tetragonal CsMgH2F in P4/mmm by SOGGA -> unit cell volume 73.17 Å³, number of formula units Z 1
monoclinic BaCa3Zn2N2Sb2 in Pm by DFT (r2SCAN) -> unit-cell volume 237.5 Å³, number of atoms in the cell 10, volume per atom 23.75 Å³